{"compound": "rhombohedral ZrInSeS", "space_group": "R3m, #160", "method": "SevenNet-0 (machine-learned potential)", "conventional cell volume (hexagonal axes) [Å³]": 298.1, "number of formula units Z": 3}
{"compound": "orthorhombic MoMn2AlB4", "space_group": "Pmmm, #47", "method": "PBEsol", "unit cell volume (Z = 1) [Å³]": 71.95, "volume per atom [Å³]": 8.994}
{"compound": "Tm2CdS4 thiospinel", "method": "revTPSS", "volume of the conventional unit cell (56 atoms) [Å³]": 1379}
{"compound": "KLiNb2O4", "space_group": "P-3m1", "method": "r2SCAN", "unit-cell volume [Å³]": 88.40, "number of formula units Z": 1}